Computed values

formula & space group & method & remark & result \\
\hline
intermetallic Y$_2$MgRu & P4/mmm & r2SCAN & - & energy above hull 0.0 meV/atom; cohesive energy 4.35 eV/atom; states at Fermi level 0.58 per eV per atom; unenhanced Sommerfeld coefficient 5.48 mJ/(mol K²); density 5.20 g/cm³ \\
β-NiZn & Pm-3m & r2SCAN & - & energy above hull 11 meV/atom; cohesive energy 3.30 eV/atom; states at Fermi level 0.39 per eV per atom; unenhanced Sommerfeld coefficient 1.86 mJ/(mol K²); density 8.90 g/cm³ \\
lead mercury oxide (PbHgO) & P4/nmm & r2SCAN+rVV10 & - & energy above hull 30 meV/atom; cohesive energy 3.05 eV/atom; states at Fermi level 0.05 per eV per atom; unenhanced Sommerfeld coefficient 0.33 mJ/(mol K²); density 10.32 g/cm³; formation energy with spin-orbit coupling -0.719 eV/atom \\
manganese cobalt gallium carbide (Mn$_2$Co$_4$Ga$_2$C) & I4/mmm & r2SCAN & - & energy above hull 37 meV/atom; cohesive energy 4.46 eV/atom; states at Fermi level 0.20 per eV per atom; unenhanced Sommerfeld coefficient 4.23 mJ/(mol K²); density 8.16 g/cm³ \\
Mg3Pd2Zn4 & C2/m & r2SCAN & - & energy above hull 56 meV/atom; cohesive energy 2.53 eV/atom; states at Fermi level 0.26 per eV per atom; unenhanced Sommerfeld coefficient 5.58 mJ/(mol K²); density 6.24 g/cm³ \\
Y5S6 & C2/m & r2SCAN & - & energy above hull 0.0 meV/atom; cohesive energy 5.85 eV/atom; states at Fermi level 0.37 per eV per atom; unenhanced Sommerfeld coefficient 9.6 mJ/(mol K²); density 4.21 g/cm³ \\
Co6NiP4 & P-6m2 & r2SCAN & - & energy above hull 44 meV/atom; cohesive energy 4.67 eV/atom; states at Fermi level 0.38 per eV per atom; unenhanced Sommerfeld coefficient 10.0 mJ/(mol K²); density 7.54 g/cm³ \\
MnRh3S4 & P-43m & r2SCAN & - & energy above hull 284 meV/atom; cohesive energy 4.35 eV/atom; states at Fermi level 0.73 per eV per atom; unenhanced Sommerfeld coefficient 13.76 mJ/(mol K²); density 5.23 g/cm³ \\
Yb3Pt3TlPb2 & Amm2 & r2SCAN & - & energy above hull 1 meV/atom; cohesive energy 4.28 eV/atom; states at Fermi level 0.91 per eV per atom; unenhanced Sommerfeld coefficient 19.26 mJ/(mol K²); density 14.1 g/cm³; formation energy with spin-orbit coupling -0.852 eV/atom \\
Y2AgZn2 & C2/m & r2SCAN & - & energy above hull 59 meV/atom; cohesive energy 3.15 eV/atom; states at Fermi level 0.60 per eV per atom; unenhanced Sommerfeld coefficient 7.10 mJ/(mol K²); density 6.30 g/cm³ \\
cobalt palladium telluride (CoPd$_2$Te$_6$) & C2/m & r2SCAN+rVV10 & - & energy above hull 11 meV/atom; cohesive energy 3.50 eV/atom; states at Fermi level 0.33 per eV per atom; unenhanced Sommerfeld coefficient 7.11 mJ/(mol K²); density 8.02 g/cm³; formation energy with spin-orbit coupling -0.286 eV/atom \\
YSc2AlN & P4/mmm & r2SCAN & - & energy above hull 31 meV/atom; cohesive energy 5.23 eV/atom; states at Fermi level 0.47 per eV per atom; unenhanced Sommerfeld coefficient 5.50 mJ/(mol K²); density 3.92 g/cm³ \\
erbium antimonide (Er$_5$Sb$_3$) & Pnma & r2SCAN+rVV10 & 4f levels left out & energy above hull 0.0 meV/atom; states at Fermi level 0.63 per eV per atom; unenhanced Sommerfeld coefficient 11.92 mJ/(mol K²); density 9.36 g/cm³; formation energy with spin-orbit coupling -1.064 eV/atom \\
BaLaAl2Ge & Cmcm & r2SCAN & - & energy above hull 14 meV/atom; cohesive energy 4.02 eV/atom; states at Fermi level 0.38 per eV per atom; unenhanced Sommerfeld coefficient 4.50 mJ/(mol K²); density 4.71 g/cm³ \\
strontium nickel arsenide (SrNiAs) & P-6m2 & r2SCAN & - & energy above hull 11 meV/atom; cohesive energy 3.98 eV/atom; states at Fermi level 0.62 per eV per atom; unenhanced Sommerfeld coefficient 4.35 mJ/(mol K²); density 5.69 g/cm³ \\
barium gold indium germanide (Ba$_2$Au$_4$In$_3$Ge) & P-4m2 & r2SCAN & - & energy above hull 43 meV/atom; cohesive energy 3.48 eV/atom; states at Fermi level 0.55 per eV per atom; unenhanced Sommerfeld coefficient 13.0 mJ/(mol K²); density 9.59 g/cm³; formation energy with spin-orbit coupling -0.603 eV/atom \\